compound; symmetry; system; theory; remark; highest optical phonon frequency at Γ [cm^-1]
BAl3AsSb3; R3m; -; PET-OMAD-S (machine-learned potential); without LO-TO splitting; 543
Li2RbPS4; I-42m; -; SOGGA; without LO-TO splitting; 538
Ca2AsI; P3m1; -; GGA-PBEsol; without LO-TO splitting; 235
tetragonal YC2; -; -; LDA; without LO-TO splitting; 1687
WMo2Cr; F-43m; -0.75% biaxial strain in the (001) plane; GGA-PBEsol; without LO-TO splitting; 266
SrY2Al9; R-3m; -; SevenNet-l3i5 (machine-learned potential); without LO-TO splitting; 326
Cs3Ag2I; P4/mmm; -; GGA-PBEsol; without LO-TO splitting; 73
HfAg5; P4/mmm; -; MACE-MPA-0 (machine-learned potential); without LO-TO splitting; 146